DFT results

Within r2SCAN+U, CaF$_6$NiZn (space group P4$_2$nm) (at 300 K) is found to have an a-axis phonon thermal conductivity κ$_{ph}$ of 3.7 W/m·K, a lattice thermal conductivity κ$_l$ in the b direction of 3.7 W/m·K and a κ$_{lat}$ (c axis) of 4.7 W/m·K.
Within DFT-r2SCAN, Cr$_3$Mg$_2$ScSe$_8$ (space group R$\bar{3}$m) (at 600 K) is found to have an a-axis phonon thermal conductivity κ$_{ph}$ of 4.3 W/m·K, a lattice thermal conductivity κ$_l$ in the b direction of 4.3 W/m·K and a κ$_{lat}$ (c axis) of 4.6 W/m·K.
AlVO4 (space group Cmcm) (at 600 K) was studied in DFT-r2SCAN, where its a-axis phonon thermal conductivity κ$_{ph}$ equals 11 W/m·K, its lattice thermal conductivity κ$_l$ in the b direction equals 9.5 W/m·K and its κ$_{lat}$ (c axis) equals 9.1 W/m·K.
Within r2SCAN+rVV10, Mg3MnTe4 (space group Pmn21) (at 300 K) is found to have a κ$_L$ of 8.8 W/m·K, a monoisotopic lattice thermal conductivity of 9.1 W/m·K, a lattice thermal conductivity κ$_L$ for 100 nm grains of 4.0 W/m·K, a thermal diffusivity of the lattice of 7.4 mm²/s, a constant-volume heat capacity of 1.19 MJ/(m³ K) and a heat-capacity-weighted anharmonic linewidth (% of frequency) of 1.1.
Ca$_7$N$_6$Sn (space group Ibam) (at 600 K) was studied in DFT-r2SCAN, where its a-axis phonon thermal conductivity κ$_{ph}$ equals 1.7 W/m·K, its lattice thermal conductivity κ$_l$ in the b direction equals 1.9 W/m·K and its κ$_{lat}$ (c axis) equals 1.6 W/m·K.
Within r2SCAN+rVV10, CuGd$_2$RbSe$_4$ (space group Cmcm) (at 300 K) is found to have a κ$_L$ of 2.2 W/m·K, a monoisotopic lattice thermal conductivity of 2.3 W/m·K, a lattice thermal conductivity κ$_L$ for 100 nm grains of 1.6 W/m·K, a thermal diffusivity of the lattice of 1.5 mm²/s, a constant-volume heat capacity of 1.52 MJ/(m³ K) and a heat-capacity-weighted anharmonic linewidth (% of frequency) of 1.9.
Ag$_2$GeTe$_3$ (space group Cmc2$_1$) (at 300 K) was studied in r2SCAN+rVV10, where its a-axis phonon thermal conductivity κ$_{ph}$ equals 0.52 W/m·K, its lattice thermal conductivity κ$_l$ in the b direction equals 0.48 W/m·K and its κ$_{lat}$ (c axis) equals 0.51 W/m·K.
Within DFT-r2SCAN, Zn2SiO4 (space group I-42m) (at 600 K) is found to have an a-axis phonon thermal conductivity κ$_{ph}$ of 7.8 W/m·K, a lattice thermal conductivity κ$_l$ in the b direction of 7.8 W/m·K and a κ$_{lat}$ (c axis) of 11 W/m·K.
O$_3$ScY (space group Ibca) (at 600 K) was studied in DFT-r2SCAN, where its a-axis phonon thermal conductivity κ$_{ph}$ equals 4.1 W/m·K, its lattice thermal conductivity κ$_l$ in the b direction equals 4.0 W/m·K and its κ$_{lat}$ (c axis) equals 3.6 W/m·K.
D023 MnPd$_3$ (space group I4/mmm) (at 600 K) was studied in DFT-r2SCAN (remark: metallic, and in good metals electrons carry most of the heat; by PBEsol, their part is 43 W/(m K) at 300 K; the lattice part leaves out scattering by electrons, so may be too high), where its a-axis phonon thermal conductivity κ$_{ph}$ equals 2.6 W/m·K, its lattice thermal conductivity κ$_l$ in the b direction equals 2.6 W/m·K and its κ$_{lat}$ (c axis) equals 2.5 W/m·K.
HoMoB4 (space group Pbam) (at 300 K) was studied in DFT-r2SCAN, where its κ$_L$ equals 32 W/m·K, its monoisotopic lattice thermal conductivity equals 34 W/m·K, its lattice thermal conductivity κ$_L$ for 100 nm grains equals 10 W/m·K, its thermal diffusivity of the lattice equals 12 mm²/s, its constant-volume heat capacity equals 2.59 MJ/(m³ K) and its heat-capacity-weighted anharmonic linewidth (% of frequency) equals 0.38.
Within DFT-r2SCAN, AsInO$_3$ (space group R3m) (at 300 K) is found to have a κ$_L$ of 6.9 W/m·K, a monoisotopic lattice thermal conductivity of 6.9 W/m·K, a lattice thermal conductivity κ$_L$ for 100 nm grains of 4.0 W/m·K, a thermal diffusivity of the lattice of 3.3 mm²/s, a constant-volume heat capacity of 2.07 MJ/(m³ K) and a heat-capacity-weighted anharmonic linewidth (% of frequency) of 3.4.
Within DFT-r2SCAN, Ba$_3$HfO$_9$Rh$_2$ (space group P$\bar{3}$m1) (at 300 K) (remark: metallic, and in good metals electrons carry most of the heat; the lattice part leaves out scattering by electrons, so may be too high) is found to have a κ$_L$ of 4.3 W/m·K, a monoisotopic lattice thermal conductivity of 4.3 W/m·K, a lattice thermal conductivity κ$_L$ for 100 nm grains of 3.0 W/m·K, a thermal diffusivity of the lattice of 1.6 mm²/s, a constant-volume heat capacity of 2.59 MJ/(m³ K) and a heat-capacity-weighted anharmonic linewidth (% of frequency) of 3.5.
CrO$_6$Y$_3$ (space group R$\bar{3}$) (at 600 K) was studied in r2SCAN+U, where its κ$_L$ equals 6.2 W/m·K, its monoisotopic lattice thermal conductivity equals 6.2 W/m·K, its lattice thermal conductivity κ$_L$ for 100 nm grains equals 4.1 W/m·K, its thermal diffusivity of the lattice equals 2.1 mm²/s, its constant-volume heat capacity equals 2.89 MJ/(m³ K) and its heat-capacity-weighted anharmonic linewidth (% of frequency) equals 2.6.
B$_4$Ba$_5$F$_2$O$_{12}$Zn$_2$ (space group C2/c) (at 300 K) was studied in DFT-r2SCAN, where its κ$_L$ equals 1.1 W/m·K, its monoisotopic lattice thermal conductivity equals 1.1 W/m·K, its lattice thermal conductivity κ$_L$ for 100 nm grains equals 0.95 W/m·K, its thermal diffusivity of the lattice equals 0.53 mm²/s, its constant-volume heat capacity equals 2.07 MJ/(m³ K) and its heat-capacity-weighted anharmonic linewidth (% of frequency) equals 4.8.
Zn2Al2S5 (space group P21) (at 600 K) was studied in DFT-r2SCAN, where its a-axis phonon thermal conductivity κ$_{ph}$ equals 3.9 W/m·K, its lattice thermal conductivity κ$_l$ in the b direction equals 4.8 W/m·K and its κ$_{lat}$ (c axis) equals 3.6 W/m·K.
Within r2SCAN+rVV10, BaAs2P (space group C2/m) (at 300 K) is found to have an a-axis phonon thermal conductivity κ$_{ph}$ of 2.3 W/m·K, a lattice thermal conductivity κ$_l$ in the b direction of 2.2 W/m·K and a κ$_{lat}$ (c axis) of 2.7 W/m·K.
Sr2CoInO5 (space group Cmc21) (at 600 K) was studied in r2SCAN+U, where its κ$_L$ equals 1.7 W/m·K, its monoisotopic lattice thermal conductivity equals 1.7 W/m·K, its lattice thermal conductivity κ$_L$ for 100 nm grains equals 1.6 W/m·K, its thermal diffusivity of the lattice equals 0.60 mm²/s, its constant-volume heat capacity equals 2.91 MJ/(m³ K) and its heat-capacity-weighted anharmonic linewidth (% of frequency) equals 7.8.
Within r2SCAN+U, CrO$_7$P$_2$Tl (space group P2$_1$/c) (at 300 K) is found to have an a-axis phonon thermal conductivity κ$_{ph}$ of 1.3 W/m·K, a lattice thermal conductivity κ$_l$ in the b direction of 1.4 W/m·K and a κ$_{lat}$ (c axis) of 1.6 W/m·K.
Within r2SCAN+U, Ba3CoNb2O9 (space group P-3m1) (at 300 K) is found to have an a-axis phonon thermal conductivity κ$_{ph}$ of 5.0 W/m·K, a lattice thermal conductivity κ$_l$ in the b direction of 5.0 W/m·K and a κ$_{lat}$ (c axis) of 4.2 W/m·K.
CaO$_6$PtSr$_3$ (space group R$\bar{3}$c) (at 300 K) was studied in DFT-r2SCAN, where its κ$_L$ equals 5.6 W/m·K, its monoisotopic lattice thermal conductivity equals 5.6 W/m·K, its lattice thermal conductivity κ$_L$ for 100 nm grains equals 4.1 W/m·K, its thermal diffusivity of the lattice equals 2.3 mm²/s, its constant-volume heat capacity equals 2.40 MJ/(m³ K) and its heat-capacity-weighted anharmonic linewidth (% of frequency) equals 1.5.
Sc3AsTe3 (space group P63/m) (at 600 K) was studied in r2SCAN+rVV10 (remark: metallic, and in good metals electrons carry most of the heat; the lattice part leaves out scattering by electrons, so may be too high), where its κ$_L$ equals 1.4 W/m·K, its monoisotopic lattice thermal conductivity equals 1.4 W/m·K, its lattice thermal conductivity κ$_L$ for 100 nm grains equals 1.1 W/m·K, its thermal diffusivity of the lattice equals 1.0 mm²/s, its constant-volume heat capacity equals 1.35 MJ/(m³ K) and its heat-capacity-weighted anharmonic linewidth (% of frequency) equals 3.5.
Within r2SCAN+rVV10, ordered Ga$_{0.5}$Al$_{0.5}$Te (space group P$\bar{6}$m2) (at 300 K) is found to have an a-axis phonon thermal conductivity κ$_{ph}$ of 19 W/m·K, a lattice thermal conductivity κ$_l$ in the b direction of 19 W/m·K and a κ$_{lat}$ (c axis) of 1.0 W/m·K.
Within DFT-r2SCAN, Li$_2$O$_4$W-I (at 600 K) is found to have an a-axis phonon thermal conductivity κ$_{ph}$ of 1.6 W/m·K, a lattice thermal conductivity κ$_l$ in the b direction of 1.6 W/m·K and a κ$_{lat}$ (c axis) of 2.1 W/m·K.